Simulation summary

Q: What does HSE06 give for rhombohedral MnNiF₆ (space group R3̄, #148)?
A: The unit cell volume (hexagonal axes, Z = 3) is 292.5 Å³.

Task: estimate the r²SCAN result for TiCoNi2 (space group P4/mmm).
Answer: volume of the unit cell 45.52 Å³ and number of atoms in the cell 4

Q: What does r²SCAN give for trigonal LiVS₂ (space group P31m, #157)?
A: The unit cell volume is 190.2 Å³ and the number of formula units Z is 3.

Q: What does PBE+D3(BJ) give for tetragonal PbSiC₂ (space group I4̄2d, #122)?
A: The unit cell volume is 219.5 Å³, the number of atoms in the cell is 16 and the volume per atom is 13.72 Å³.

Task: estimate the r2SCAN+SOC result for orthorhombic Ba₆NaCd₂In₃ (space group Immm, #71).
Answer: unit-cell volume (Z = 2) 943.3 Å³

Task: estimate the r²SCAN result for RuIr3 (space group Pm-3m).
Answer: volume of the conventional unit cell (4 atoms) 56.41 Å³ and volume per atom 14.10 Å³

Q: What does r²SCAN give for W2Re3B2 (space group C2/c)?
A: The cell volume is 347.8 Å³, the number of atoms in the cell is 28 and the volume per atom is 12.42 Å³.

Task: estimate the HSE06 result for orthorhombic Ag₂BiCuAl₄O₁₂ (space group Immm, #71).
Answer: cell volume 383.2 Å³ and number of formula units Z 2